DFT results

1. CsInF₃ (space group R3̄, rhombohedral): GGA-PBEsol mh* (harmonic average over directions) 1.286 m0, ω_max(Γ) of the simulation cell 452.2 cm-1
2. Sc₅MnCo₆ (space group Immm, orthorhombic): r²SCAN Sc 3d PDOS at EF (states/eV/Sc atom) 0.25, Mn 3d PDOS at EF (states/eV/Mn atom) 0.29, Co 3d PDOS at EF (states/eV/Co atom) 0.26
3. amorphous 34.2Ta₂O₅·65.8TiO₂: r2SCAN+rVV10 (remark: a learned potential made the glass) ion-clamped dielectric constant 4.83, zero-frequency dielectric constant 24.7
4. Be8Cd8Ge16SbP31 (space group P1), (11-1) surface: r²SCAN surface energy σ 0.83 J/m^2